With optB88-vdW, we obtain for Cu3Sn [Pm-3m] a unit cell volume (4 atoms) of 58.62 Å³.
With r2SCAN+rVV10, we obtain for Cd4ZnBe3S8 [C2] a unit cell volume of 627.5 Å³ and a number of atoms in the cell of 32.
Calculations on Pt5RuZn4 [P4/mmm] with DFT-r2SCAN yield a unit cell volume (10 atoms) of 144.7 Å³.
With MACE-MPA-0 (machine-learned potential), we obtain for orthorhombic AlBNP [Pmc2$_{1}$, orthorhombic] a unit cell volume (8 atoms) of 95.94 Å³ and a volume per atom of 11.99 Å³.
Calculations on tetragonal GaInZnS$_{4}$ [I-4, tetragonal] with DFT-r2SCAN yield a unit cell volume of 319.1 Å³ and a number of atoms in the cell of 14.
With DFT-r2SCAN, we obtain for tetragonal Al$_{4}$GaRh [I4$_{1}$/amd, tetragonal] a unit cell volume of 415.9 Å³ and a number of atoms in the cell of 24.
Calculations on tetragonal Au$_{2}$PtCaSi [P4/nmm, tetragonal] with DFT-r2SCAN yield a unit cell volume of 199.5 Å³ and a number of formula units Z of 2.
Calculations on cubic MnWVTi [F-43m, cubic] with DFT-PBEsol yield a unit cell volume (Z = 4) of 215.4 Å³.
Calculations on hexagonal AlTa [P-6m2, hexagonal] with PET-OMAD-S (machine-learned potential) yield a unit cell volume of 33.48 Å³ and a number of atoms in the cell of 2.
With r2SCAN+rVV10, we obtain for monoclinic HfSSe [C2/m, monoclinic] a unit cell volume (12 atoms) of 285.6 Å³ and a volume per atom of 23.80 Å³.
Calculations on monoclinic Nb$_{3}$TaAs$_{4}$Se$_{4}$ [C2, monoclinic] with MACE-MPA-0 (machine-learned potential) yield a unit cell volume of 453.5 Å³ and a number of formula units Z of 2.
With DFT-PBEsol, we obtain for trigonal Os$_{14}$Ta$_{38}$C$_{33}$ [P-3, trigonal] a unit cell volume of 1012 Å³ and a number of atoms in the cell of 85.
With SevenNet-l3i5 (machine-learned potential), we obtain for EuPbS2 [R-3m] a unit cell volume (hexagonal axes, 12 atoms) of 319.4 Å³.
Calculations on WOF2 [C2/m] with r2SCAN+rVV10 yield a unit cell volume of 195.0 Å³ and a number of atoms in the cell of 16.
With rSCAN, we obtain for cubic barium chloride a unit cell volume of 396.8 Å³ and a number of formula units Z of 4.
With SevenNet-l3i5 (machine-learned potential), we obtain for HfVTi2O8 [Cmmm] a unit cell volume (Z = 2) of 266.0 Å³.
With EAM (force field), we obtain for hcp Fe [P63/mmc] (remark: not the ground state) a unit cell volume (2 atoms) of 23.89 Å³ and a volume per atom of 11.94 Å³.
Calculations on cubic GaIn$_{3}$N$_{4}$ [P-43m, cubic] with DFT-PBE yield a unit cell volume of 119.4 Å³ and a number of formula units Z of 1.
Calculations on monoclinic CuLaBa$_{3}$As$_{4}$ [Pm, monoclinic] with DFT-r2SCAN yield a unit cell volume of 2272 Å³ and a number of atoms in the cell of 72.
Calculations on tetragonal SrBaPF [P4/nmm, tetragonal] with r2SCAN+D4 yield a unit cell volume (Z = 2) of 220.6 Å³.
With r2SCANh, we obtain for sanbornite (barium disilicate) a unit cell volume (Z = 4) of 481.6 Å³.
Calculations on C6H6IN [P21/m] with r2SCAN+D3(BJ) yield a unit cell volume (28 atoms) of 328.4 Å³.
Calculations on orthorhombic PdPt$_{3}$ [Cmmm, orthorhombic] with DFT (LDA) yield a unit cell volume of 116.3 Å³, a number of formula units Z of 2 and a volume per atom of 14.54 Å³.
Calculations on rhombohedral Cu$_{3}$S$_{2}$ [R32, rhombohedral] with r2SCAN-L yield a unit cell volume (hexagonal axes, Z = 3) of 229.4 Å³.
With SevenNet-l3i5 (machine-learned potential), we obtain for tetragonal Pt$_{5}$MnP [P4/mmm, tetragonal] a unit cell volume of 107.2 Å³ and a number of formula units Z of 1.
With DFT-PBE, we obtain for rhombohedral PbBaCs$_{8}$Br$_{12}$ [R-3, rhombohedral] a unit cell volume (hexagonal axes, 66 atoms) of 3082 Å³.
Calculations on tetragonal lanthanum phosphate [I4$_{1}$/amd, tetragonal] with DFT-r2SCAN yield a unit cell volume of 331.0 Å³ and a number of formula units Z of 4.
With r2SCAN+U, we obtain for triclinic Fe$_{8}$AsO$_{32}$P$_{7}$ [P1, triclinic] a unit cell volume (Z = 1) of 765.6 Å³ and a volume per atom of 15.95 Å³.
Calculations on orthorhombic VSnO$_{3}$F [Pnma, orthorhombic] with r2SCAN+rVV10 yield a unit cell volume (Z = 4) of 352.3 Å³.
Calculations on trigonal YK$_{3}$Sb$_{2}$O$_{6}$ [P-3m1, trigonal] with DFT-r2SCAN yield a unit cell volume of 224.5 Å³ and a number of atoms in the cell of 12.
Calculations on orthorhombic CoMo$_{5}$Nb$_{6}$ [Immm, orthorhombic] with DFT-r2SCAN yield a unit cell volume (24 atoms) of 390.9 Å³.
Calculations on monoclinic Sn$_{4}$GeC$_{3}$ [Cm, monoclinic] with DFT-PBEsol yield a unit cell volume (16 atoms) of 302.8 Å³.